LaCuGa2 in Cmmm
functional: r2SCAN
unscreened Drude ħω_p: 4.61 eV
minimum unscreened plasma energy over polarizations: 3.73 eV
energy of the lowest-lying plasmon: 13.14 eV
plasmonic quality factor −ε1/ε2 at 633 nm: 0.03
solar absorptance of an opaque sample: 43 %
daylight transmittance of a 10 nm film: 29 %